- BaYAuSe3 in C2/m: r2SCAN+rVV10 average volume of barium atoms by Bader partitioning 26.1 Å³, average volume of yttrium atoms by Bader partitioning 15.1 Å³, average volume of gold atoms by Bader partitioning 26.3 Å³, average volume of selenium atoms by Bader partitioning 31.7 Å³
- Fr2As2P in Fmmm: r2SCAN+rVV10 average volume of francium atoms by Bader partitioning 45.3 Å³, average volume of arsenic atoms by Bader partitioning 34.0 Å³, average volume of phosphorus atoms by Bader partitioning 34.6 Å³
- Mn6ZrGe5Sb in P-6m2: r2SCAN average volume of zirconium atoms by Bader partitioning 14.3 Å³, average volume of manganese atoms by Bader partitioning 11.6 Å³, average volume of germanium atoms by Bader partitioning 17.6 Å³, average volume of antimony atoms by Bader partitioning 20.0 Å³
- β-molybdenum diboride in R-3m: r2SCAN average volume of molybdenum atoms by Bader partitioning 12.1 Å³, average volume of boron atoms by Bader partitioning 7.6 Å³
- C10H20N2O2 in P-1: r2SCAN+rVV10 average volume of carbon atoms by Bader partitioning 7.9 Å³, average volume of hydrogen atoms by Bader partitioning 6.5 Å³, average volume of oxygen atoms by Bader partitioning 16.5 Å³, average volume of nitrogen atoms by Bader partitioning 13.2 Å³
- Bi5Sb7 (bismuth antimonide) in Cm: r2SCAN+rVV10 average volume of bismuth atoms by Bader partitioning 32.0 Å³, average volume of antimony atoms by Bader partitioning 33.4 Å³
- RbCrI3 (rubidium chromium iodide) in C2/c: r2SCAN+U+rVV10 average volume of rubidium atoms by Bader partitioning 31.1 Å³, average volume of chromium atoms by Bader partitioning 13.7 Å³, average volume of iodine atoms by Bader partitioning 48.4 Å³
- La2YIn9 in P4/mmm: r2SCAN average volume of lanthanum atoms by Bader partitioning 23.6 Å³, average volume of yttrium atoms by Bader partitioning 17.6 Å³, average volume of indium atoms by Bader partitioning 27.8 Å³
- intermetallic La9Rh4Ir2 in P-3c1: r2SCAN average volume of lanthanum atoms by Bader partitioning 27.8 Å³, average volume of rhodium atoms by Bader partitioning 31.8 Å³, average volume of iridium atoms by Bader partitioning 33.8 Å³
- Sr2CoSe2O6Cl2 in P21/c: r2SCAN+U average volume of strontium atoms by Bader partitioning 17.4 Å³, average volume of cobalt atoms by Bader partitioning 9.7 Å³, average volume of selenium atoms by Bader partitioning 15.0 Å³, average volume of chlorine atoms by Bader partitioning 27.3 Å³, average volume of oxygen atoms by Bader partitioning 14.0 Å³
- Ba2La2NiW2O12 in R-3m: r2SCAN+U average volume of barium atoms by Bader partitioning 21.7 Å³, average volume of lanthanum atoms by Bader partitioning 17.8 Å³, average volume of nickel atoms by Bader partitioning 8.2 Å³, average volume of tungsten atoms by Bader partitioning 8.4 Å³, average volume of oxygen atoms by Bader partitioning 12.4 Å³
- C30H34 in P-1: r2SCAN+rVV10 average volume of carbon atoms by Bader partitioning 10.0 Å³, average volume of hydrogen atoms by Bader partitioning 6.9 Å³
- intermetallic TiRhPdIn in I-4m2: r2SCAN average volume of titanium atoms by Bader partitioning 10.1 Å³, average volume of rhodium atoms by Bader partitioning 19.1 Å³, average volume of palladium atoms by Bader partitioning 18.2 Å³, average volume of indium atoms by Bader partitioning 15.8 Å³
- intermetallic BaCaAgZn in Amm2: r2SCAN average volume of barium atoms by Bader partitioning 33.2 Å³, average volume of calcium atoms by Bader partitioning 19.6 Å³, average volume of silver atoms by Bader partitioning 40.5 Å³, average volume of zinc atoms by Bader partitioning 34.4 Å³
- intermetallic CaMgAuIn in C2/m: r2SCAN average volume of calcium atoms by Bader partitioning 15.4 Å³, average volume of magnesium atoms by Bader partitioning 13.5 Å³, average volume of gold atoms by Bader partitioning 38.6 Å³, average volume of indium atoms by Bader partitioning 27.6 Å³
- MgPt2Cu in I4/mmm: r2SCAN average volume of magnesium atoms by Bader partitioning 4.9 Å³, average volume of platinum atoms by Bader partitioning 20.6 Å³, average volume of copper atoms by Bader partitioning 11.6 Å³